## cubic Sr₄Al₆O₁₂S (I-43m, No. 217)
DFT (r2SCAN) results
electron density of states mass: 0.44 m_e
effective density of conduction states at 300 K: 7.2e+18 per cm³
distance to the next conduction band: 1.82 eV
hole density of states mass: 43 m_e
effective density of valence states at 300 K: 7.1e+21 per cm³
distance to the next valence band: 0.00 eV

## barylite (BaBe₂Si₂O₇) (Pnma, No. 62)
DFT (r2SCAN) results
electron density of states mass: 0.45 m_e
effective density of conduction states at 300 K: 7.6e+18 per cm³
distance to the next conduction band: 0.45 eV
hole mass: 8.0 m_e
hole density of states mass: 11 m_e
effective density of valence states at 300 K: 8.8e+20 per cm³

## BaCoF4 (I4/mcm)
r²SCAN+U results
electron density of states mass: 2.1 m_e
effective density of conduction states at 300 K: 7.9e+19 per cm³
distance to the next conduction band of its spin: 0.03 eV
distance to the conduction bottom of the other spin: 0.78 eV
hole mass: 12 m_e
hole density of states mass: 7.2 m_e

## monoclinic NiV(PO₄)₂ (P2₁/m, No. 11)
r²SCAN+U results
electron density of states mass: 14 m_e
effective density of conduction states at 300 K: 1.3e+21 per cm³
distance to the next conduction band of its spin: 0.00 eV
hole mass: 8.3 m_e
hole density of states mass: 13 m_e
effective density of valence states at 300 K: 1.2e+21 per cm³

## monoclinic Na₄EuGe₂Te₆ (C2, No. 5)
r²SCAN+rVV10 results
electron density of states mass: 0.99 m_e
effective density of conduction states at 300 K: 2.5e+19 per cm³
distance to the next conduction band of its spin: 0.21 eV
hole density of states mass: 32 m_e
effective density of valence states at 300 K: 4.6e+21 per cm³
distance to the next valence band of its spin: 0.00 eV

## monoclinic Tl₃I₂Cl (C2/c, No. 15)
r²SCAN+rVV10 results
electron density of states mass: 0.83 m_e
effective density of conduction states at 300 K: 1.9e+19 per cm³
distance to the next conduction band: 0.00 eV
hole mass: 0.53 m_e
hole density of states mass: 1.1 m_e
effective density of valence states at 300 K: 2.7e+19 per cm³

## AgZr(BO3)2 (C2/c)
DFT (r2SCAN) results
electron density of states mass: 9.8 m_e
effective density of conduction states at 300 K: 7.7e+20 per cm³
distance to the next conduction band of its spin: 0.00 eV
hole mass: 4.3 m_e
hole density of states mass: 4.9 m_e
effective density of valence states at 300 K: 2.7e+20 per cm³

## monoclinic Rb₂VSe₃ (C2/m, No. 12)
r²SCAN+rVV10 results
electron density of states mass: 3.1 m_e
effective density of conduction states at 300 K: 1.4e+20 per cm³
distance to the next conduction band of its spin: 0.04 eV
hole mass: 5.5 m_e
hole density of states mass: 8.4 m_e
effective density of valence states at 300 K: 6.1e+20 per cm³

## monoclinic Rb₃Pb₂PaS₆ (C2/m, No. 12)
r²SCAN+rVV10 results
electron density of states mass: 18 m_e
effective density of conduction states at 300 K: 1.9e+21 per cm³
distance to the next conduction band: 0.12 eV
hole mass: 1.0 m_e
hole density of states mass: 2.5 m_e
effective density of valence states at 300 K: 9.7e+19 per cm³

## orthorhombic Ti₃NbO₈ (Cmc2₁, No. 36)
r²SCAN+U results
electron density of states mass: 7.8 m_e
effective density of conduction states at 300 K: 5.5e+20 per cm³
distance to the next conduction band of its spin: 0.05 eV
hole mass: 2.6 m_e
hole density of states mass: 4.5 m_e
effective density of valence states at 300 K: 2.4e+20 per cm³

## rhombohedral K₂PbGeCl₆ (R3, No. 146)
r²SCAN+rVV10 results
electron density of states mass: 2.7 m_e
effective density of conduction states at 300 K: 1.1e+20 per cm³
distance to the next conduction band: 0.00 eV
hole mass: 0.66 m_e
hole density of states mass: 0.63 m_e
effective density of valence states at 300 K: 1.2e+19 per cm³

## Li2UV2S6 (C2/m)
DFT (r2SCAN) results
electron density of states mass: 5.1 m_e
effective density of conduction states at 300 K: 2.9e+20 per cm³
distance to the next conduction band of its spin: 0.44 eV
hole mass: 3.1 m_e
hole density of states mass: 4.4 m_e
effective density of valence states at 300 K: 2.3e+20 per cm³

## NaGd2RuO6 (P21/c)
DFT (r2SCAN) results
electron density of states mass: 7.6 m_e
effective density of conduction states at 300 K: 5.3e+20 per cm³
distance to the next conduction band of its spin: 0.00 eV
hole mass: 5.1 m_e
hole density of states mass: 7.9 m_e
effective density of valence states at 300 K: 5.5e+20 per cm³

## monoclinic Sn₂ClF₃ (P2₁/m, No. 11)
r²SCAN+rVV10 results
electron density of states mass: 1.0 m_e
effective density of conduction states at 300 K: 2.5e+19 per cm³
distance to the next conduction band: 0.24 eV
hole mass: 1.1 m_e
hole density of states mass: 2.4 m_e
effective density of valence states at 300 K: 9.2e+19 per cm³

## FeReF6 (C2/m)
r²SCAN+U results
electron density of states mass: 5.1 m_e
effective density of conduction states at 300 K: 2.9e+20 per cm³
distance to the next conduction band of its spin: 0.03 eV
distance to the conduction bottom of the other spin: 0.92 eV
hole mass: 7.4 m_e
hole density of states mass: 5.5 m_e

## AgGa2Te3I (Cm)
r²SCAN+rVV10 results
electron density of states mass: 0.69 m_e
effective density of conduction states at 300 K: 1.4e+19 per cm³
distance to the next conduction band: 0.24 eV
hole mass: 0.56 m_e
hole density of states mass: 1.9 m_e
effective density of valence states at 300 K: 6.3e+19 per cm³

## monoclinic RbBiZnS₃ (P2₁/m, No. 11)
r²SCAN+rVV10 results
electron density of states mass: 1.1 m_e
effective density of conduction states at 300 K: 2.9e+19 per cm³
distance to the next conduction band: 0.58 eV
hole mass: 1.7 m_e
hole density of states mass: 6.5 m_e
effective density of valence states at 300 K: 4.2e+20 per cm³

## monoclinic PrP₅O₁₄ (P2₁/c, No. 14)
DFT (r2SCAN) results
electron density of states mass: 0.58 m_e
effective density of conduction states at 300 K: 1.1e+19 per cm³
distance to the next conduction band: 0.30 eV
hole mass: 25 m_e
hole density of states mass: 11 m_e
effective density of valence states at 300 K: 9e+20 per cm³

## monoclinic Li₂Tl₂NpTe₄ (C2/m, No. 12)
r²SCAN+rVV10 results
electron density of states mass: 6.1 m_e
effective density of conduction states at 300 K: 3.8e+20 per cm³
distance to the next conduction band of its spin: 0.01 eV
hole mass: 1.2 m_e
hole density of states mass: 1.8 m_e
effective density of valence states at 300 K: 6e+19 per cm³

## monoclinic ordered Sc₂Se₀.₅S₂.₅ (C2/m, No. 12)
DFT (r2SCAN) results
electron density of states mass: 1.3 m_e
effective density of conduction states at 300 K: 3.8e+19 per cm³
distance to the next conduction band: 1.48 eV
hole mass: 0.94 m_e
hole density of states mass: 1.6 m_e
effective density of valence states at 300 K: 5e+19 per cm³

## rhombohedral Ra₂NCl (R-3m, No. 166)
r²SCAN+rVV10 results
electron density of states mass: 1.3 m_e
effective density of conduction states at 300 K: 3.7e+19 per cm³
distance to the next conduction band: 1.55 eV
hole mass: 1.7 m_e
hole density of states mass: 4.5 m_e
effective density of valence states at 300 K: 2.4e+20 per cm³

## rhombohedral Na₂NpI₆ (R-3, No. 148)
r²SCAN+rVV10 results
electron density of states mass: 11 m_e
effective density of conduction states at 300 K: 8.6e+20 per cm³
distance to the next conduction band of its spin: 0.00 eV
hole mass: 7.1 m_e
hole density of states mass: 6.3 m_e
effective density of valence states at 300 K: 3.9e+20 per cm³

## Na2Cr2USe6 (C2/m)
DFT (r2SCAN) results
electron density of states mass: 1.3 m_e
effective density of conduction states at 300 K: 3.9e+19 per cm³
distance to the next conduction band of its spin: 0.49 eV
distance to the conduction bottom of the other spin: 1.14 eV
hole mass: 3.2 m_e
hole density of states mass: 2.6 m_e

## Ba2FeSbS5 (Pnma)
r²SCAN+rVV10 results
electron density of states mass: 8.9 m_e
effective density of conduction states at 300 K: 6.6e+20 per cm³
distance to the next conduction band of its spin: 0.00 eV
hole mass: 9.8 m_e
hole density of states mass: 5.3 m_e
effective density of valence states at 300 K: 3.1e+20 per cm³

## tetragonal Cs₃Mg₂Br₇ (I4/mmm, No. 139)
r²SCAN+rVV10 results
electron density of states mass: 0.45 m_e
effective density of conduction states at 300 K: 7.5e+18 per cm³
distance to the next conduction band: 0.88 eV
hole mass: 4.5 m_e
hole density of states mass: 11 m_e
effective density of valence states at 300 K: 9.5e+20 per cm³

## orthorhombic NaBi(CO₃)₂ (Pmc2₁, No. 26)
DFT (r2SCAN) results
electron density of states mass: 1.6 m_e
effective density of conduction states at 300 K: 5e+19 per cm³
distance to the next conduction band: 0.16 eV
hole mass: 4.3 m_e
hole density of states mass: 5.2 m_e
effective density of valence states at 300 K: 3e+20 per cm³

## FrFeF3 (C2/m)
r²SCAN+U results
electron density of states mass: 9.0 m_e
effective density of conduction states at 300 K: 6.8e+20 per cm³
distance to the next conduction band of its spin: 0.05 eV
hole density of states mass: 24 m_e
effective density of valence states at 300 K: 3e+21 per cm³
distance to the next valence band of its spin: 0.25 eV

## monoclinic AgGa(SO₄)₂ (C2/m, No. 12)
DFT (r2SCAN) results
electron density of states mass: 0.49 m_e
effective density of conduction states at 300 K: 8.6e+18 per cm³
distance to the next conduction band: 2.26 eV
hole mass: 6.1 m_e
hole density of states mass: 11 m_e
effective density of valence states at 300 K: 9.1e+20 per cm³

## C9H14BrCl3 (P-1)
r²SCAN+rVV10 results
electron density of states mass: 4.0 m_e
effective density of conduction states at 300 K: 2e+20 per cm³
distance to the next conduction band: 0.04 eV
hole mass: 22 m_e
hole density of states mass: 13 m_e
effective density of valence states at 300 K: 1.2e+21 per cm³

## orthorhombic RbCdAuSe₂ (Cmme, No. 67)
r²SCAN+rVV10 results
electron density of states mass: 0.53 m_e
effective density of conduction states at 300 K: 9.7e+18 per cm³
distance to the next conduction band: 0.34 eV
hole mass: 0.74 m_e
hole density of states mass: 1.2 m_e
effective density of valence states at 300 K: 3.2e+19 per cm³

## monoclinic BaTeCl₆ (C2/m, No. 12)
r²SCAN+rVV10 results
electron density of states mass: 1.1 m_e
effective density of conduction states at 300 K: 3e+19 per cm³
distance to the next conduction band: 0.14 eV
hole mass: 0.52 m_e
hole density of states mass: 0.81 m_e
effective density of valence states at 300 K: 1.8e+19 per cm³

## triclinic BaGa₂SiSe₆ (P1, No. 1)
r²SCAN+rVV10 results
electron density of states mass: 0.71 m_e
effective density of conduction states at 300 K: 1.5e+19 per cm³
distance to the next conduction band: 0.32 eV
hole mass: 1.3 m_e
hole density of states mass: 3.2 m_e
effective density of valence states at 300 K: 1.4e+20 per cm³